1. InAuCuMg (F-43m): r2SCAN distance to the convex hull 103 meV atom⁻¹, cohesive energy (E_coh) 3.10 eV atom⁻¹, N(EF) 0.23 per eV per atom, bare electronic specific heat coefficient γ 2.20 mJ/(mol K²), mass per unit volume 9.64 g/cc, formation energy per atom including spin-orbit coupling -0.255 eV atom⁻¹
2. FeHf4(100) slab (I4/m), film thickness 7.7 Å: PBEsol+DMFT coefficient of the T-linear term in the electronic heat capacity 19.285 mJ/(mol K²)
3. FeLa2Ge3 (Fmmm): r2SCAN distance to the convex hull 31 meV atom⁻¹, cohesive energy (E_coh) 4.72 eV atom⁻¹, N(EF) 0.24 per eV per atom, bare electronic specific heat coefficient γ 3.42 mJ/(mol K²), mass per unit volume 6.65 g/cc
4. Ir2Cu3Zn4 (C2/m): r2SCAN distance to the convex hull 57 meV atom⁻¹, cohesive energy (E_coh) 3.68 eV atom⁻¹, N(EF) 0.33 per eV per atom, bare electronic specific heat coefficient γ 6.93 mJ/(mol K²), mass per unit volume 11.9 g/cc, formation energy per atom including spin-orbit coupling -0.140 eV atom⁻¹
5. HfZr2Ni4Si4 (Immm): r2SCAN distance to the convex hull 23 meV atom⁻¹, cohesive energy (E_coh) 5.89 eV atom⁻¹, N(EF) 0.24 per eV per atom, bare electronic specific heat coefficient γ 6.3 mJ/(mol K²), mass per unit volume 7.60 g/cc, formation energy per atom including spin-orbit coupling -0.883 eV atom⁻¹
6. Sr2PdPtO6 (R-3): r2SCAN CV at 50 K 50 J/(mol K), CV at 100 K 108 J/(mol K), CV at 200 K 171 J/(mol K), CV at 298 K 204 J/(mol K), CV at 600 K 236 J/(mol K), CV at 1000 K 244 J/(mol K)
7. Cr2AlScO6 (R3): r²SCAN+U phonon contribution to the entropy (T = 50 K) 2 J/(mol K), phonon contribution to the entropy (T = 100 K) 17 J/(mol K), phonon contribution to the entropy (T = 200 K) 73 J/(mol K), phonon contribution to the entropy (T = 298 K) 134 J/(mol K), phonon contribution to the entropy (T = 600 K) 277 J/(mol K), phonon contribution to the entropy (T = 1000 K) 397 J/(mol K)
8. HfMoFe4 (F-43m): r2SCAN distance to the convex hull 114 meV atom⁻¹, cohesive energy (E_coh) 5.13 eV atom⁻¹, N(EF) 0.82 per eV per atom, bare electronic specific heat coefficient γ 11.64 mJ/(mol K²), mass per unit volume 9.99 g/cc, formation energy per atom including spin-orbit coupling -0.020 eV atom⁻¹
9. InAu3Ca4 (Pmmm): r2SCAN distance to the convex hull 48 meV atom⁻¹, cohesive energy (E_coh) 3.36 eV atom⁻¹, N(EF) 0.45 per eV per atom, bare electronic specific heat coefficient γ 8.40 mJ/(mol K²), mass per unit volume 7.31 g/cc, formation energy per atom including spin-orbit coupling -0.741 eV atom⁻¹
10. ordered Ca0.5Ba0.5TiO3 (Amm2): r2SCAN lowest zone-center optical phonon frequency (negative if imaginary) 94.78 1/cm, molar heat capacity at constant pressure and 300 K 98.55 J/(mol K), S_298.15 100.90 J/(mol K)
11. K2BH4 (P21/m): r²SCAN+rVV10 distance to the convex hull 33 meV atom⁻¹, cohesive energy (E_coh) 2.86 eV atom⁻¹, N(EF) 0.12 per eV per atom, bare electronic specific heat coefficient γ 2.03 mJ/(mol K²), mass per unit volume 1.07 g/cc
12. IrFePb2O8 (Cmmm): r2SCAN distance to the convex hull 96 meV atom⁻¹, cohesive energy (E_coh) 4.36 eV atom⁻¹, N(EF) 0.06 per eV per atom, bare electronic specific heat coefficient γ 1.7 mJ/(mol K²), mass per unit volume 8.85 g/cc, formation energy per atom including spin-orbit coupling -0.984 eV atom⁻¹
13. Al2Fe3Ge (P-3m1), same cell size and shape as Fe3Al2Si: PBEsol+DMFT coefficient of the T-linear term in the electronic heat capacity 22.068 mJ/(mol K²)
14. Ga4Mn2Sc (I4/mmm): r2SCAN distance to the convex hull 21 meV atom⁻¹, cohesive energy (E_coh) 3.50 eV atom⁻¹, N(EF) 0.39 per eV per atom, bare electronic specific heat coefficient γ 6.51 mJ/(mol K²), mass per unit volume 6.60 g/cc
15. Mg3N2 (P63/mmc): PBEsol S_298.15 82.10 J/(mol K) [experiment: Mg3N2 (cubic, Ia-3): standard entropy 88 J/(mol K)]
16. Ru7Sc4Si6 (Im-3m): r2SCAN distance to the convex hull 99 meV atom⁻¹, cohesive energy (E_coh) 5.97 eV atom⁻¹, N(EF) 0.60 per eV per atom, bare electronic specific heat coefficient γ 23.8 mJ/(mol K²), mass per unit volume 6.87 g/cc